Calculated properties

Task: estimate the r2SCAN meta-GGA result for Cu1 La2 O6 Ti1 (P2₁/m).
Answer: total spin moment 0.00 μB per formula unit

Task: estimate the r2SCAN+rVV10 result for Bi1 I3 Se2 Sn2 (P2₁/c).
Answer: net magnetic moment 0.00 μB per formula unit

Q: What does DFT (PBE) give for La1 O6 Sc2 Y1 (P2₁/m)?
A: The magnetic moment per formula unit is 0.00 μB.

Q: What does r2SCAN meta-GGA give for Na2AgBi (Cmcm)?
A: The M_tot per f.u. is 0.00 μB.

Q: What does r2SCAN+rVV10 give for Bi1 Pt1 Sr2 (I4/mmm)?
A: The total spin moment is 0.00 μB/formula unit.

Task: estimate the DFT-LDA result for Mg1 Pd1 S2 (C2/m).
Answer: total spin moment 0.00 μB per formula unit

Task: estimate the r2SCAN meta-GGA result for Bi1 Na3 O4 (P2/c).
Answer: total magnetic moment per formula unit 0.00 μB

Task: estimate the PBE+U result for Cr4 Mg1 O8 Sr1 (Imm2) (remark: another spin order may be lower).
Answer: total magnetic moment 12.00 μB/formula unit

Task: estimate the r2SCAN+rVV10 result for Hg1 O6 Sr2 W1 (I4/m).
Answer: net moment 0.00 μB/formula unit

Q: What does r2SCAN meta-GGA give for Ba3 Li1 O20 Sc1 Si4 Te1 Zn4 (C2)?
A: The total magnetic moment is 0.00 μB per formula unit.

Q: What does r2SCAN meta-GGA give for Cu1 Ge1 In2 O6 (P6̄m2) (remark: another spin order may be lower)?
A: The total spin moment is 1.21 μB/formula unit.

Q: What does r2SCAN meta-GGA give for Rb2 Se3 V1 (C2/m)?
A: The net magnetic moment is 0.00 μB/formula unit.

Q: What does PBE0 give for YVO4 (I41/amd)?
A: The total spin moment is 0.00 μB/formula unit.

Task: estimate the DFT (PBE) result for ScNi2Cu4 (Pnma).
Answer: net moment 0.00 μB/formula unit

Task: estimate the r2SCAN meta-GGA result for LaAu3Zn2 (P6/mmm).
Answer: net magnetic moment 0.00 μB per formula unit

Task: estimate the r2SCAN meta-GGA result for Bi1 Pt1 Rb1 (P2₁3).
Answer: total magnetic moment per formula unit 0.00 μB

Task: estimate the DFT (PBEsol) result for LiMn2InTe4 (I-42m).
Answer: net magnetic moment 0.00 μB per formula unit

Task: estimate the r2SCAN meta-GGA result for diindium triselenide (Imm2).
Answer: total magnetic moment per formula unit 0.00 μB

Q: What does r2SCAN meta-GGA give for Fe2NiRh (P4/mmm)?
A: The magnetic moment per formula unit is 7.95 μB.

Task: estimate the r2SCAN+U+rVV10 result for Ag1 Br4 Co1 Na1 (I4̄).
Answer: net moment per formula unit 3.00 μB

Q: What does B3PW91 give for Ag2RuBr6 (R-3)?
A: The M_tot per f.u. is 2.00 μB.

Q: What does r2SCANh give for Bi2 O4 Sr1 (C2/m)?
A: The total magnetic moment is 0.00 μB/formula unit.

Task: estimate the r2SCAN+U result for Sr2Cu3O5 (Cmmm).
Answer: magnetic moment 0.00 μB/formula unit

Q: What does DFT (PBEsol) give for C15 YIr2 (Fd-3m)?
A: The net moment per formula unit is 0.00 μB.